Simulation summary

We ran r²SCAN on Hf2N3Ti2 (C2/m) and found that its shear modulus G is 138 GPa, its elastic modulus (E) is 345 GPa, its Poisson's coefficient ν is 0.25, its theoretical density is 9.78 g cm⁻³, its hydrostatic bulk modulus is 231 GPa and its universal anisotropy index A^U is 0.31.

When Ag3ScSn4Sr2 (P-4m2) is calculated with r²SCAN, the shear modulus G is 23.4 GPa, the elastic modulus (E) is 61.6 GPa, the Poisson's coefficient ν is 0.32, the theoretical density is 6.46 g cm⁻³, the hydrostatic bulk modulus is 56.4 GPa and the universal anisotropy index A^U is 0.27.

When AuHfMoTi (P4mm) is calculated with r²SCAN, the shear modulus G is 46.9 GPa, the elastic modulus (E) is 128 GPa, the Poisson's coefficient ν is 0.37, the theoretical density is 12.3 g cm⁻³, the hydrostatic bulk modulus is 163 GPa and the universal anisotropy index A^U is 0.20.

When CFeTh (P4_2/mmc) is calculated with r²SCAN, the shear modulus G is 58 GPa and the elastic modulus (E) is 152 GPa.

When AuLa6Sn2 (P-62m) is calculated with r²SCAN, the shear modulus G is 17.1 GPa, the elastic modulus (E) is 45.7 GPa, the Poisson's coefficient ν is 0.34, the theoretical density is 7.06 g cm⁻³, the hydrostatic bulk modulus is 46.7 GPa and the universal anisotropy index A^U is 0.47.

When AsCo16Si15 (Fm-3m) is calculated with r²SCAN, the shear modulus G is 88 GPa and the elastic modulus (E) is 234 GPa.

When CuAl2-type FeGe2 is calculated with r²SCAN, the shear modulus G is 88 GPa and the elastic modulus (E) is 212 GPa.

When BaIr2Ga2 (Fddd) is calculated with r²SCAN, the shear modulus G is 35.1 GPa, the elastic modulus (E) is 93.6 GPa, the Poisson's coefficient ν is 0.33, the theoretical density is 10.2 g cm⁻³, the hydrostatic bulk modulus is 88.0 GPa and the universal anisotropy index A^U is 0.49.